crystal & symmetry & case & theory & remark & result \\
\hline
W$_9$NbTa$_2$ & Immm & - & DFT-r2SCAN & - & calculated band gap 0.00 eV \\
Ga$_2$RhMg$_3$Y$_3$ & P$\bar{6}$2m & - & DFT-r2SCAN & - & reflectance at 450 nm 44 %; reflectance at 550 nm 62 %; reflectance at 633 nm 55 %; reflectance at 650 nm 54 % \\
Y4SiSbSe2 & P2/m & - & r2SCAN+rVV10 & - & G-modulus 47.5 GPa; tensile modulus 117 GPa; Poisson's ratio 0.23; ρ 5.36 g/cm3; bulk modulus 73.3 GPa; A$_U$ 0.69 \\
Ni$_5$Y$_2$Si$_4$ & Fmmm & - & DFT-r2SCAN & - & volume per atom 14.6 Å^3/atom \\
DyFeGe2 & P21/m & - & DFT-r2SCAN & - & EFG tensor eigenvalue V$_{zz}$ for Fe 3.16 ×10²¹ V/m²; Fe quadrupolar asymmetry parameter η$_Q$ 0.41 \\
Al$_3$GaBP$_5$ & R3m & -1% isotropic strain within the (10$\bar{1}$0) plane & GW (G₀W₀@PBEsol) & - & calculated minimum direct energy gap 1.724 eV \\
CaNa$_2$AsF & P4/mmm & - & DFT-r2SCAN & - & calculated band gap 1.75 eV \\
MnZn$_3$S$_4$ & Pmn2$_1$ & - & DFT-r2SCAN & - & shortest Zn–S distance 2.32 Å; shortest Mn–S distance 2.38 Å \\
Sc$_4$GeTe$_4$ & C2/m & electron carriers & r2SCAN with spin–orbit coupling & The undoped crystal's own electrons and holes change the coefficient by 10 μV/K or more up to 10²⁰ per cm³ at 300 K, up to 10²¹ at 600 K and up to 10²¹ at 900 K, and the second set's often at heavier doping and lower temperature too. Those values hang on the overlap, and on giving electrons and holes the same relaxation time. r2SCAN can close a real gap. HSE06 gives these bands no gap & peak relaxation-time-normalized power factor at 300 K 2.8 ×10¹⁰ W/(m K² s); peak relaxation-time-normalized power factor at 600 K 9.7 ×10¹⁰ W/(m K² s); peak relaxation-time-normalized power factor at 900 K 17 ×10¹⁰ W/(m K² s) \\
BErH$_6$ & No. 2 & - & HSE06+D3 & 4f levels left out & calculated band gap 1.80 eV \\
SnBa$_4$Sb(213) surface & I4$_1$/amd & - & DFT-r2SCAN & - & surface energy γ 0.43 J m-2 \\
Cs2RbFeCl6 & Fm-3m & - & r2SCAN+U+rVV10 & - & magnetization M 0.00 μB per atom \\